Calculated properties

La3MgAl8 (R3m); DFT (r2SCAN); Re(ε) at 633 nm -10; absorptive part ε2 of the complex permittivity for 633 nm light 32
SrMgZn (P21/c); DFT (r2SCAN); Re(ε) at 633 nm -13; absorptive part ε2 of the complex permittivity for 633 nm light 10
ScMgAg2 (Fm-3m); DFT (r2SCAN); Re(ε) at 633 nm -4.0; absorptive part ε2 of the complex permittivity for 633 nm light 9.6
BaMgPdSn2 (P4/nmm); DFT (r2SCAN); Re(ε) at 633 nm 0.85; absorptive part ε2 of the complex permittivity for 633 nm light 11
Sr2Pd4AlGe3 (P-4m2); DFT (r2SCAN); Re(ε) at 633 nm -12; absorptive part ε2 of the complex permittivity for 633 nm light 13
Ag7Ga (Fm-3m); DFT (r2SCAN); Re(ε) at 633 nm -21; absorptive part ε2 of the complex permittivity for 633 nm light 8.6
LiFeP (P4/nmm); DFT (r2SCAN); Re(ε) at 633 nm 5.7; absorptive part ε2 of the complex permittivity for 633 nm light 15
Co3Al4 (R-3m); DFT (r2SCAN); Re(ε) at 633 nm 6.9; absorptive part ε2 of the complex permittivity for 633 nm light 15